First-principles data

At the HSE level, interstitial Ti (Ti_i) diffusion in GeO2 (germanium dioxide) (#152) (α-quartz, q = +4) shows an Em along [0 0 1] of 1.18 eV. According to r²SCAN, Zr4ZnC2S (#187) has a formation energy from the elements of -1.06 eV per atom. At the r²SCAN level, the (1 0 0) surface of intermetallic Mg3Cu2 (#213) shows a WF of 3.71 eV. At the r2SCAN+rVV10 level, C17H14O4 (#2) shows an occupation n_2p per C atom of 2.7, an occupied C 2p band centre relative to the VBM of -5.53 eV, an occupation n_1s per H atom of 0.7, an occupied H 1s band centre relative to the VBM of -6.24 eV, an occupation n_2p per O atom of 4.3 and an occupied O 2p band centre relative to the VBM of -4.86 eV. At the r²SCAN level, Ca2ZnSi3 (calcium zinc silicide) (#69) shows a net spin moment of 0.00 μB/atom. According to r²SCAN, CoGaSe3 (Pnma) has a bandgap (r2SCAN, SOC not included) of 1.07 eV. According to HSE06 with spin–orbit coupling, holes in Sc3GaO6 (Cmc21) has a Seebeck coefficient (1e+18 cm⁻³ doping, 600 K) of 711 uV/K, a Seebeck coefficient (1e+19 cm⁻³ doping, 600 K) of 513 uV/K, a Seebeck coefficient (1e+20 cm⁻³ doping, 600 K) of 320 uV/K and a Seebeck coefficient (1e+21 cm⁻³ doping, 600 K) of 165 uV/K. At the r²SCAN level, Ca3RuO6 (calcium ruthenium oxide) (#148) (at 300 K) (remark: metallic, and in good metals electrons carry most of the heat; the lattice part leaves out scattering by electrons, so may be too high) shows a lattice thermal conductivity κL of an individual 100 nm crystallite along the a axis of 4.3 W/m·K, an intragranular κ_lat along the b axis (grain size 100 nm) of 4.3 W/m·K and a c-axis κph within one 100 nm crystallite of 3.5 W/m·K. According to r2SCAN+rVV10, CH3NdO7S (P43) has a 16 component of the elastic stiffness tensor in Voigt notation of 4.0 GPa. According to PBEsol with spin–orbit coupling, Ca2SnGe2 (P4/mbm) has a r.m.s. band velocity at the Fermi level of 0.63 ×10⁶ m/s, a logarithmic average phonon frequency ω_log of 12 meV, a coupling-weighted RMS phonon energy of 15 meV, a λ⟨(ħω)²⟩ of 100 meV², a phonon energy at which the cumulative electron-phonon coupling λ(ω) reaches half its total of 13 meV and a ħω_max of 29 meV. At the r²SCAN level, BiScTeO6 (#163) shows an average ħω_LO of 57 meV. At the r2SCAN+rVV10 level, AlOF (aluminum oxyfluoride) (#59) shows a size of the O NMR quadrupolar coupling CQ of 1.37 MHz, a highest nuclear quadrupole resonance frequency of oxygen of 0.411 MHz, a Vzz(F) of 7.78 ×10²¹ V/m² and an electric field gradient asymmetry η at the fluorine nucleus of 0.81.